DFT results

Compound  Space group  Theory  Result
HfPSe  Immm  r2SCAN  interband ε2 at 3 eV 14; interband ε2 at 5 eV 13
Ga4Sm9  I4/m  r2SCAN  interband ε2 at 3 eV 14; interband ε2 at 5 eV 5.4
Cu2Hf2Zn15  R-3m  r2SCAN  interband ε2 at 0.5 eV 92; interband ε2 at 0.75 eV 61; interband ε2 at 1 eV 38; interband ε2 at 1.25 eV 27; interband ε2 at 1.5 eV 22; interband ε2 at 2 eV 23
YPd4Au  F-43m  r2SCAN  interband ε2 at 0.5 eV 65; interband ε2 at 0.75 eV 33; interband ε2 at 1 eV 30; interband ε2 at 1.25 eV 39; interband ε2 at 1.5 eV 26; interband ε2 at 2 eV 22
terbium trialuminide  R-3m  r2SCAN  interband ε2 at 3 eV 21; interband ε2 at 5 eV 7.9
CGe2La2Mo2  C2/m  r2SCAN  interband ε2 at 3 eV 14; interband ε2 at 5 eV 9.8
GeNi6Ti  P4/mmm  r2SCAN  interband ε2 at 3 eV 14; interband ε2 at 5 eV 8.8
TiVGa2  P4/mmm  r2SCAN  interband ε2 at 0.5 eV 35; interband ε2 at 0.75 eV 28; interband ε2 at 1 eV 36; interband ε2 at 1.25 eV 27; interband ε2 at 1.5 eV 21; interband ε2 at 2 eV 18
Ru5ScSi2Zr2  P4/mbm  r2SCAN  interband ε2 at 0.5 eV 41; interband ε2 at 0.75 eV 15; interband ε2 at 1 eV 17; interband ε2 at 1.25 eV 22; interband ε2 at 1.5 eV 27; interband ε2 at 2 eV 25
Al8Co3Cu2  Cmmm  r2SCAN  interband ε2 at 0.5 eV 65; interband ε2 at 0.75 eV 45; interband ε2 at 1 eV 31; interband ε2 at 1.25 eV 27; interband ε2 at 1.5 eV 19; interband ε2 at 2 eV 12
CuAu3Ga2  Pmmn  r2SCAN  interband ε2 at 3 eV 12; interband ε2 at 5 eV 5.4
LaScZn17  R3m  r2SCAN  interband ε2 at 3 eV 18; interband ε2 at 5 eV 5.5
AlW3  Cmmm  r2SCAN  interband ε2 at 0.5 eV 34; interband ε2 at 0.75 eV 36; interband ε2 at 1 eV 26; interband ε2 at 1.25 eV 25; interband ε2 at 1.5 eV 25; interband ε2 at 2 eV 30
HfNiPd2  P4/mmm  r2SCAN  interband ε2 at 3 eV 25; interband ε2 at 5 eV 9.0
CaLaPd5Sb2  P4/mmm  r2SCAN  interband ε2 at 3 eV 9.9; interband ε2 at 5 eV 5.7
BiGa2Rh5Y2  P4/mbm  r2SCAN  interband ε2 at 0.5 eV 48; interband ε2 at 0.75 eV 39; interband ε2 at 1 eV 44; interband ε2 at 1.25 eV 33; interband ε2 at 1.5 eV 26; interband ε2 at 2 eV 18